Calculated properties

Ba2ZrPbO6 [Fm-3m] by GGA-PBEsol → cell volume V (Z = 4) 603.1 Å³
TiFeH2 [Cmmm] by MACE-MPA-0 (machine-learned potential) → cell volume V 118.6 Å³, number of formula units Z 4
monoclinic scandium gallium nitride (ScGaN2) [No. 12] by PET-OMat-S (machine-learned potential) → unit-cell volume (16 atoms) 172.1 Å³
tetragonal intermetallic TaMn2 [No. 139] by SCAN → volume of the conventional unit cell 77.25 Å³, number of formula units Z 2, volume per atom 12.88 Å³
monoclinic Ge4Si9C [No. 8] by PET-OMat-S (machine-learned potential) → volume of the conventional unit cell 543.2 Å³, number of formula units Z 2, volume per atom 19.40 Å³
La2ZnTiO6 [R-3] by B1WC → unit cell volume (hexagonal axes) 359.1 Å³, number of formula units Z 3
AlB2-type YB2 by revPBE → unit cell volume (Z = 1) 36.81 Å³
rhombohedral perovskite KNbO3 by GGA-PBEsol → volume of the unit cell (hexagonal axes) 192.5 Å³, number of atoms in the cell 15, volume per atom 12.83 Å³
Ta5WCo6 [Immm] by GGA-PBEsol → volume of the unit cell (24 atoms) 326.4 Å³
black orthorhombic CsPbI3 by LDA → cell volume V (20 atoms) 866.0 Å³
ferroelectric LiNbO3 by LDA → unit cell volume (hexagonal axes, 30 atoms) 307.2 Å³, volume per atom 10.24 Å³
Mg2BN2Cl [P-6m2] by HSE → conventional cell volume 80.64 Å³, number of formula units Z 1, volume per atom 13.44 Å³
Hf3Zr3CN5 [Cm] by GGA-PBE → cell volume V 289.7 Å³, number of formula units Z 2, volume per atom 12.07 Å³
cubic tantalum germanide (TaGe) [No. 216] by GGA-PBEsol → unit-cell volume (8 atoms) 194.0 Å³
tetragonal mercury thorium vanadium oxide (HgThV2O8) [No. 119] by r²SCAN → unit cell volume 341.5 Å³, number of formula units Z 2
TiVO4 [Pmn21] by GGA-PBE → unit cell volume 137.5 Å³, number of atoms in the cell 12
RbCrS2 [R3m] by GGA-PBEsol → conventional cell volume (hexagonal axes) 249.1 Å³, number of formula units Z 3
trigonal rubidium silver manganese bromide (RbAgMn2Br8) [No. 147] by r2SCAN+U+rVV10 → cell volume V (12 atoms) 360.6 Å³
zinc-blende GaN by r²SCAN → cell volume V (Z = 4) 90.96 Å³, volume per atom 11.37 Å³
tetragonal intermetallic Y3Pd2Al [No. 123] by r²SCAN → volume of the unit cell 133.3 Å³, number of formula units Z 1
In2GaAl3Sb6 [P3m1] by SOGGA → volume of the conventional unit cell (Z = 1) 367.0 Å³
tetragonal Ta4Ru2NiPdSn4 [No. 82] by HSE → volume of the unit cell 456.4 Å³, number of formula units Z 2
orthorhombic intermetallic Ti6NbBi [No. 38] by HSE → conventional cell volume 287.3 Å³, number of formula units Z 2
orthorhombic intermetallic Y2PdSn [No. 38] by OFR2 → unit-cell volume 196.2 Å³, number of atoms in the cell 8